Simulation summary

Formula  Symmetry  System  Functional  Remark  Result
glassy Si₃₆.₃₆O₄₅.₄₅N₁₈.₁₈  -  point defect V_N  HSE  this method failed its lab check in oxides; a learned potential made the glass; HSE06 spreads holes too much in silica  standard deviation over sites of the transition level above valence band (+1/0) 0.46 eV; standard deviation over sites of the transition level above valence band (0/-1) 0.56 eV; standard deviation over sites of the transition level above valence band (+1/-1) 0.35 eV
AsMnNi₆ (100)  Fm-3m, cubic  -  r2SCAN+rVV10  -  surface energy 2.42 J/m2
BMgSc  P-3m1, trigonal  -  r²SCAN  -  colour CIELAB (L*) 88; colour CIELAB (a*) -6; colour CIELAB (b*) 10; colour CIELAB (C*) 12
AuBa₁₂Pt₅  C2/m, monoclinic  -  r2SCAN+rVV10  -  states at Fermi level with spin-orbit coupling 0.55 per eV per atom
GeMg₂N₄Sn  Pmn2₁, orthorhombic  uniaxial [100] strain of -1.5%  DD-RSH-CAM  -  calculated smallest direct gap 3.374 eV
B₂CoO₁₆S₄  P2₁/c, monoclinic  -  r2SCAN+U  -  volume 11.8 Å³/atom
ScTe₃U  Cmcm, orthorhombic  -  r2SCAN+rVV10  -  net moment 0.59 μB/atom
AlCaGa₂Pd₄  R-3m, rhombohedral  -  r²SCAN  -  volume 16.9 Å³/atom
cadmium diarsenide  I4₁22, tetragonal  electron transport  HSE06 + spin-orbit coupling  -  highest power factor over relaxation time (with a coefficient of at least 100 microvolt per K, 300 K) 4.6 ×10¹⁰ W/(m K² s)
NpPu₃Rb₄S₈  R-3m, rhombohedral  -  r2SCAN+rVV10  -  energy above hull 0.0 meV/atom; cohesive energy 4.70 eV/atom; density 5.72 g/cm³; formation energy with spin-orbit coupling -1.921 eV/atom
In2S3  I41/amd  electrons  r2SCAN + spin-orbit coupling  -  Seebeck coefficient at 900 K (doping 1e+18 per cm³) -431 μV/K; Seebeck coefficient at 900 K (doping 1e+19 per cm³) -240 μV/K; Seebeck coefficient at 900 K (doping 1e+20 per cm³) -92 μV/K
HI₂K  C2/c, monoclinic  -  GGA-PBEsol  -  lowest optical phonon at the zone centre (negative if imaginary) 14.45 cm⁻¹; mean electronic relative permittivity 3.301; long-wavelength refractive index (mean over directions) 1.817
RbKBr2F2  Cmcm  +3% biaxial strain in the (100) plane  r²SCAN  -  lowest optical phonon at the zone centre (negative if imaginary) 26.76 cm⁻¹; mean electronic relative permittivity 2.603; long-wavelength refractive index (mean over directions) 1.613
NbNiSi3  Cmmm  -  r2SCAN+rVV10  -  density of states within about 0.2 eV of the Fermi level 0.469 states/eV per atom
SrTiNiAs2  I-4m2  -  HSE  -  bulk modulus 71 GPa
CuPtRh₂  R3m, rhombohedral  -  r²SCAN  -  colour CIELAB (L*) 89; colour CIELAB (a*) 0.00; colour CIELAB (b*) 1; colour CIELAB (C*) 1
BeMnSe2  I-42d  -  r²SCAN  -  largest spin moment within a sphere 4.24 μB; mean spin splitting in the top 1 eV of filled states 0.026 eV; mean spin splitting in the bottom 1 eV of empty states 0.014 eV; best other order less best altermagnet 21 meV per magnetic atom
AgCl₆CrK  C2, monoclinic  -  r2SCAN+U+rVV10  -  mean electron mass 17.00 m_e
Au₆CaGa  P4/mmm, tetragonal  -  r²SCAN  -  permittivity at 633 nm (ε1) -14; permittivity at 633 nm (ε2) 13
AuSi₃Y₂  Fmmm, orthorhombic  -  r²SCAN  -  permittivity at 633 nm (ε1) 7.0; permittivity at 633 nm (ε2) 23
CsKSiSe2S  C2/m  -  r2SCAN+rVV10  -  energy above hull 5 meV/atom; cohesive energy 3.72 eV/atom; density 3.37 g/cm³
KO₆Rb₃  C2/c, monoclinic  -  r²SCAN  -  states at the Fermi level 0.56 per eV per atom
Ca₂GeMg₂Si  P4mm, tetragonal  electron transport  HSE06 + spin-orbit coupling  -  Seebeck coefficient at 600 K (doping 1e+18 per cm³) -103 μV/K; Seebeck coefficient at 600 K (doping 1e+19 per cm³) -390 μV/K; Seebeck coefficient at 600 K (doping 1e+20 per cm³) -229 μV/K; Seebeck coefficient at 600 K (doping 1e+21 per cm³) -89 μV/K
PbSeTeZn  -  two-dimensional crystal, 2L, θ = 180°, Se-over-hollow registry  DFT-LDA  -  calculated smallest direct gap 0.997 eV
Bi₂S₂Se  Immm, orthorhombic  -  r2SCAN+rVV10 and r2SCAN  -  strongest infrared line 68 cm-1; strongest infrared line's intensity 2895 km/mol; total infrared intensity 6121 km/mol; highest polar longitudinal frequency 263 cm-1
Ge₄Ta₃Zr₂  P2₁/c, monoclinic  -  r²SCAN  -  elastic constant (C44) 92.4 GPa; elastic constant (C55) 88.5 GPa; elastic constant (C66) 117 GPa; elastic constant (C15) 9.8 GPa; elastic constant (C25) -0.7 GPa; elastic constant (C35) 4.5 GPa
BaCo₂O₈P₂ (01-12)  R-3, rhombohedral  terminated by O over Co  r2SCAN+U  -  surface energy 0.70 J/m2
ClINi  C2/m, monoclinic  -  r2SCAN+U+rVV10 shifted to the HSE06 gap  -  calculated onset above band gap 0.68 eV; onset of direct absorption at 10 per μm 3.31 eV; direct absorption at 589 nm 0.00 per μm; efficiency of an ideal solar cell 0.5 μm thick by direct absorption 4.1 %
WSb2O6  P21  -  r²SCAN  -  mean electron mass 1.80 m_e
ScAs3O9  Cc  -  r²SCAN  -  vibrational free energy (50 K) 77 meV/atom; vibrational free energy (100 K) 75 meV/atom; vibrational free energy (200 K) 66 meV/atom; vibrational free energy (298 K) 49 meV/atom; vibrational free energy (600 K) -36 meV/atom; vibrational free energy (1000 K) -202 meV/atom
Au₃Mg₃Sr  P6₃/m, hexagonal  -  r²SCAN  -  mean Bader charge (Sr) 1.42 e; mean Bader charge (Mg) 1.42 e; mean Bader charge (Au) -1.89 e
AuAsS  Pca21  Br on S's site, in the growth that favours it most  r2SCAN+rVV10 with HSE06 band edges  -  formation energy with Fermi level at valence band top (charge +1) 1.35 eV; formation energy with Fermi level at valence band top (charge 0) 1.91 eV; formation energy with Fermi level at valence band top (charge -1) 2.54 eV